At the r2SCAN meta-GGA level, Ca5Si2As [I4/mcm, no. 140] shows a number of electrons outside the atoms per formula unit of 0.36.
According to r2SCAN meta-GGA, Ba2SrGe2 [P4/mbm, no. 127] has a number of electrons outside the atoms per formula unit of 0.17.
According to r2SCAN meta-GGA, Sc8Ag2Sn [C2/m, no. 12] has a number of electrons outside the atoms per formula unit of 0.30.